CuSnF6 (P-1), (032) surface, ending in 3 F over CuSn, from the bulk band edges | HSE06 | surface ionization potential (IP): 10.31 eV
(10-14)-oriented ZnCdSeS surface (R3m), Zn termination above Se, from the bulk band edges | HSE06 | surface ionization potential (IP): 6.42 eV
(012)-oriented C8H4ClN2OTl surface (P2_1/c), H termination above 2 H (out of TlH2), Tl (out of TlH2) and C, from the bulk band edges | r2SCAN+rVV10 | surface ionization potential (IP): 5.22 eV
antifluorite Mg2Ge (Fm-3m), (110) surface, ending in half a plane of Mg2Ge over Mg2Ge, from the bulk band edges | r²SCAN | surface ionization potential (IP): 3.79 eV
(100)-oriented Fe2LaCaO6 surface (Pmn2_1), CaLaO2 termination above 2 O, from the bulk band edges | r²SCAN | surface ionization potential (IP): 3.03 eV
(11-20)-oriented Ge8Te7Se surface (R3m), Ge termination above Ge2Te4, from the bulk band edges | r2SCAN+rVV10 | surface ionization potential (IP): 4.68 eV
Ca5Nb4O15 (P-3m1), (0001) surface, ending in Ca over 3 O, from the bulk band edges | HSE06 | surface ionization potential (IP): 7.02 eV
(21-34)-oriented WMg3O6 surface (R-3), MgO termination above MgO2 and MgW2O5, from the bulk band edges | r²SCAN | surface ionization potential (IP): 7.05 eV
KBaAsO4 (Pnma), (210) surface, ending in O over O, from the bulk band edges | r²SCAN | surface ionization potential (IP): 6.57 eV
(103)-oriented Ga2InAg3Se6 surface (I-4), 2 Se termination above Se and 3 Ga, from the bulk band edges | HSE06 | surface ionization potential (IP): 6.06 eV
(110)-oriented Cd4MgO5 surface (I-4), a half-occupied layer of O termination above Cd and O, from the bulk band edges | r²SCAN | surface ionization potential (IP): 5.79 eV
(102)-oriented AgLaOS surface (P4/nmm), AgO termination above S, from the bulk band edges | HSE06 | surface ionization potential (IP): 5.17 eV
(100)-oriented Ba3SiCl2 surface (Immm), film thickness 9.4 Å | GGA-PBEsol | surface ionization potential (IP): 1.36 eV
(130)-oriented Fe2MgO4 surface (Cmcm), O termination above Mg, from the bulk band edges | HSE06 | surface ionization potential (IP): 6.02 eV
(10-10)-oriented MnBaP2S8 surface (P-3), film thickness 10.0 Å | r2SCAN+rVV10 | surface ionization potential (IP): 6.00 eV
(012)-oriented 4M-YSeF surface, F termination above Se, from the bulk band edges | HSE06 | surface ionization potential (IP): 6.26 eV
(100)-oriented half-Heusler PdYSb surface, Pd termination above YSb, from the bulk band edges | HSE06 | surface ionization potential (IP): 3.75 eV
Pr2TiO5 (Pnma), (110) surface, ending in 2 O (out of 3 O) over O (out of 3 O) and Ti, from the bulk band edges | HSE06 (remark: 4f levels left out) | surface ionization potential (IP): 6.46 eV
(100)-oriented TaGaZn2N4 surface (I-4) | r²SCAN | surface ionization potential (IP): 6.18 eV
(011)-oriented MgBa3GeN4 surface (Pnna), Ba termination above MgN2, from the bulk band edges | HSE06 | surface ionization potential (IP): 2.65 eV
(010)-oriented PbSr2O4 surface (Pbam), Sr termination above O, from the bulk band edges | HSE06 | surface ionization potential (IP): 5.11 eV
(110)-oriented NdP5 surface (P2_1/m), a half-occupied layer of P termination above NdP, from the bulk band edges | r²SCAN (remark: 4f levels left out) | surface ionization potential (IP): 4.61 eV
(001)-oriented Ga2Ru surface (Fddd), Ga2Ru termination above Ga2Ru, from the bulk band edges | HSE06 | surface ionization potential (IP): 4.01 eV
(101)-oriented Ga2SbAs surface (I-42d), a half-occupied layer of Ga termination above Sb, from the bulk band edges | r2SCAN+rVV10 | surface ionization potential (IP): 4.81 eV
KVCl6 (I-4), (100) surface | r2SCAN+rVV10 | surface ionization potential (IP): 7.46 eV
InSb2S4Cl (C2/m), (20-1) surface, ending in S over S, 2 Sb (out of Sb2Cl) and 2 S, from the bulk band edges | r2SCAN+rVV10 | surface ionization potential (IP): 6.18 eV
stannite Cu2MnSnSe4 (I-42m), (103) surface, ending in half a plane of Cu over Se and Sn, from the bulk band edges | HSE06 | surface ionization potential (IP): 5.61 eV
Mg3Ta2O8 (C2/c), (010) surface, ending in 2 Mg over 2 O, from the bulk band edges | r²SCAN | surface ionization potential (IP): 7.21 eV
(102)-oriented Zn2LaPN4 surface (I-42m), N termination above N and LaZn2P, from the bulk band edges | r²SCAN | surface ionization potential (IP): 4.34 eV
InAlN2 (Pna21), (010) surface, 16.6 Å film | HSE06 | surface ionization potential (IP): 6.23 eV
Sr2SnO4 (P42/ncm), (110) surface, ending in Sr2SnO4 over O, from the bulk band edges | HSE06 | surface ionization potential (IP): 5.65 eV
(110)-oriented Ag3BaSb2 surface (C2/m), film thickness 4.4 Å | HSE06 | surface ionization potential (IP): 3.37 eV